Compound	Space group	Theory	Result
Sn3MgCa4	I4/mcm	r²SCAN	Mg NQCC (absolute value) 1.31 MHz; highest-frequency Mg NQR line 0.392 MHz
Rh2Mg2SrB	P4/mmm	r²SCAN	B NQCC (absolute value) 1.78 MHz; highest-frequency B NQR line 0.891 MHz
MnLiK2Cl5	Cmc2_1	r2SCAN+U+rVV10	Mn NQCC (absolute value) 12.5 MHz; highest-frequency Mn NQR line 3.45 MHz
Ti4NiN2	Cmcm	r²SCAN	N NQCC (absolute value) 0.059 MHz; highest-frequency N NQR line 0.052 MHz